According to HSE06 hybrid DFT, CsPSe4 [C2/m] has a calculated E_gap of 2.41 eV. According to DFT (PBE), hexagonal intermetallic FeBe3 [P6_3/mmc, #194] (non-spin-polarized) has a calculated E_gap of 0.00 eV.